{"formula": "Ti3In", "sg": "I4/mmm", "xc": "r2SCAN", "conventional cell volume [Å³]": 144.2, "number of formula units Z": 2, "volume per atom [Å³]": 18.03}
{"formula": "CsV2O5", "sg": "Pmmn", "xc": "r2SCAN", "conventional cell volume [Å³]": 267.2, "number of formula units Z": 2, "volume per atom [Å³]": 16.70}
{"formula": "La₇Co₂Sn₃", "sg": "Cmmm, no. 65", "xc": "r2SCAN", "conventional cell volume [Å³]": 710.2, "number of atoms in the cell": 24}
{"formula": "Mg3Hg3S4Se2", "sg": "P3m1", "xc": "r2SCAN", "conventional cell volume (12 atoms) [Å³]": 305.5, "volume per atom [Å³]": 25.46}